We ran PBEsol on Zn4Se2STe (I-42m) and found that its unit cell volume is 363.5 Å³ and its number of formula units Z is 2.
We ran PET-OMat-S (machine-learned potential) on Hf2SiGe (Pmmm) and found that its unit cell volume is 73.57 Å³ and its number of formula units Z is 1.
We ran rVV10 on Mn2Mo3O8 (P63mc) and found that its unit cell volume (Z = 2) is 303.4 Å³.
When B2AlSb3 (I-4m2) is calculated with PET-OMat-S (machine-learned potential), the unit cell volume (Z = 2) is 264.8 Å³.
We ran r2SCAN on LaRhAs (P63/mmc) and found that its unit cell volume is 132.2 Å³ and its number of formula units Z is 2.
We ran HSE06+D3(BJ) on Ta2NbSnS8 (Pmm2) and found that its unit cell volume (Z = 1) is 230.0 Å³ and its volume per atom is 19.16 Å³.
We ran PBEsol on HfTiMo2N2 (Imma) and found that its unit cell volume is 295.1 Å³, its number of formula units Z is 4 and its volume per atom is 12.30 Å³.
When IrMoO5 (Pm) is calculated with LDA, the unit cell volume (7 atoms) is 88.45 Å³.